Simulation summary

Compound, Symmetry, Case, Functional, Remark, Result
GaAlAs2, P3m1, +1% biaxial strain in the (0001) plane, DFT (LDA), -, elastic strain energy 2.119 meV/atom; average of the two in-plane principal stresses (tension taken as positive) 1.661 GPa
PNO, Cc, "+3% biaxial strain in (001), no Poisson relaxation", DFT-r2SCAN, -, elastic strain energy 6.294 meV/atom; average of the two in-plane principal stresses (tension taken as positive) 3.124 GPa
TlCdRhCl6, P312, "+1% biaxial strain in the (10-10) plane, other dimensions held", DFT-r2SCAN, -, elastic strain energy 0.814 meV/atom; average of the two in-plane principal stresses (tension taken as positive) 0.447 GPa
ordered Hf0.75Zr0.25O2, P-4m2, "biaxial ε∥ = -2%, (110) plane", optB88-vdW, -, elastic strain energy 12.76 meV/atom; average of the two in-plane principal stresses (tension taken as positive) -9.483 GPa
KAuSe2, P4/mbm, -1% biaxial strain in the (100) plane, PET-MAD-S 1.6 (machine-learned potential), -, elastic strain energy 1.052 meV/atom; average of the two in-plane principal stresses (tension taken as positive) -0.652 GPa
ordered GeSe0.25Te0.75, Pmc2_1, "+3% biaxial strain in (001), no Poisson relaxation", r2SCAN+rVV10, -, elastic strain energy 13.75 meV/atom; average of the two in-plane principal stresses (tension taken as positive) 2.617 GPa
TiPd2, I4/mmm, +2% strain applied along the [100] axis, DFT-PBEsol, doubtful, elastic strain energy -4.656 meV/atom
Sn3Ge5, P-4m2, -0.75% biaxial strain in the (110) plane, PET-MAD-S 1.6 (machine-learned potential), -, elastic strain energy 0.795 meV/atom; average of the two in-plane principal stresses (tension taken as positive) -0.592 GPa